r2SCAN meta-GGA run on monoclinic LiCuO2 in C2/m, No. 12, at 300 K finished: frequency at which the normalised accumulated lattice thermal conductivity for 100 nm crystallites reaches 50% = 164 cm^-1, frequency at which the normalised accumulated lattice thermal conductivity for 100 nm crystallites reaches 90% = 264 cm^-1
r2SCAN+U run on tetragonal BaCuFeAmO5 in P4mm, No. 99 finished: ΔH_f = -2.3 eV per atom
r2SCAN meta-GGA run on orthorhombic RhAgZn6 in Pmm2, No. 25 finished: Drude plasma frequency = 6.28 eV, rms band velocity at the Fermi level = 8.69 ×10⁵ m/s, ρ_0 × λ = 11.4 ×10⁻¹⁶ Ω m², lowest Drude plasma frequency = 4.99 eV, largest principal plasma frequency = 7.81 eV, ρλ along the most favorable axis = 7.87 ×10⁻¹⁶ Ω m²
r2SCAN meta-GGA run on tetragonal Cu2AlBSe4 in I-4, No. 82 finished: ΔH_f = -0.5 eV per atom
r2SCAN+rVV10 run on rhombohedral NaCa2GaCl6 in R3, No. 146 finished: energy offset between the first and second valence bands = 1.42 eV
r2SCAN meta-GGA run on Ba3FeIr2O9 in P63/mmc finished: ΔH_f = -2.0 eV per atom
DFT (PBEsol) run on Ba2HfS4 in I4/mmm (remark: doubtful) finished: low-frequency dielectric constant = 40
r2SCAN meta-GGA run on tetragonal V2FeIr9 in P4/mmm, No. 123 finished: V 3d partial density of states at the Fermi level per eV per V atom = 0.57, Fe 3d partial density of states at the Fermi level per eV per Fe atom = 0.51, Ir 5d partial density of states at the Fermi level per eV per Ir atom = 0.58